r²SCAN+rVV10 with HSE06 band edges predicts that Cu (001) on top of Ta₃N₅ (011) has a ΦBn of 0.13 eV. DFT-HSE06 predicts that C12H26Br2N2O2 (space group P-1) has a theoretical minimum direct band gap of 6.40 eV and a theoretical band gap in the presence of spin-orbit coupling of 6.35 eV. DFT-r2SCAN predicts that tetragonal CrRhPt₂ (space group P4/mmm) has a free-carrier plasma energy without interband screening of 6.63 eV, a LSPR quality factor −ε′/ε″ (λ = 633 nm) of 0.21, a solar absorptance of an opaque sample of 30 %, a T_vis of a 10 nm film of 13 % and an average interband ε₂ between 800 and 2500 nm of 40. DFT-PBEsol predicts that WRu2Cu (space group P4/mmm) (on the lattice of WPt2Cu) (remark: doubtful) has a mean Fermi speed of 3.524 10⁵ m/s. r²SCAN+rVV10 predicts that BaCuAs (space group P63/mmc) has a CIELAB lightness L* of 72, a color coordinate a* of -1, a b* value of 7 and a CIELAB chroma C* of 7. DFT-PBEsol gives MoRu2Co (space group P4/mmm) a lowest ω_opt(Γ) (< 0 if imaginary) of 133.8 1/cm, a phonon-limited in-plane resistivity ρab at 300 K of 12.06 μΩ-cm, a phonon contribution to the c-axis resistivity at 300 K of 13.47 μΩ-cm, an electron-phonon coupling constant λ of 0.445 and an electron mean free path at 300 K of 7.109 nm. r²SCAN shifted to the HSE06 gap predicts that trigonal NaLi₂YBi₂ (space group P3̄m1) has a theoretical absorption edge offset above Eg of 0.96 eV, an optical absorption edge at 10 μm⁻¹ (direct transitions only) of 1.55 eV, a 589 nm absorption coefficient due to k-conserving transitions of 47 per μm and an ideal solar cell efficiency for a 0.5 μm thick absorber with direct absorption only of 1.1 %. r²SCAN+rVV10 gives Fm-3m SrF2(111) on R-3m LaSb5O12(10-11), fit 2 a W_sep of 0.315 J/m², a shortest interfacial contact distance of 2.32 angstrom and an interface dipole of -0.194 eV. r²SCAN+U predicts that rhombohedral CaVO₂ (space group R3̄m) has a formation energy of -2.7 eV per atom. r²SCAN-L predicts that orthorhombic Au₆InSn (space group Cmmm) (shear strain of +2.25% between the [100] and [010] directions) has a near-Fermi-level density of states (DOS, window half-width ≈ 0.2 eV) of 0.357 states/eV per atom. r²SCAN+U gives orthorhombic La₂TbTiO₆ (space group Cmc2₁) (remark: 4f moments left out; the magnetic order is undecided) a magnetic moment per atom of 0.1 μB/atom. N12 gives stannite Cu₂HgSnSe₄ (space group I4̄2m) (+1.5% strain applied along the [110] axis) a lowest ω_opt(Γ) (< 0 if imaginary) of 38.49 1/cm. DFT-HSE06 gives monoclinic Li₂PuGeSe₄ (space group P2/m) (remark: HSE06 closes the semilocal gap, though in our runs on magnetic salts it nearly always widened so narrow a gap, so its electrons may have settled in another state) a theoretical energy gap of 0.0 eV. DFT-r2SCAN predicts that cubic BiTi₄S₈ (space group F4̄3m) has a theoretical full band gap of the gapped spin channel of 0.58 eV. PET-OMat-S (machine-learned potential) gives orthorhombic Rb₃AgI₄ (space group Cmmm) a lowest ω_opt(Γ) (< 0 if imaginary) of -26.37 1/cm. Hartree-Fock gives KS (space group P63/mmc) (remark: without LO-TO splitting) a top zone-centre optical mode of 496 1/cm.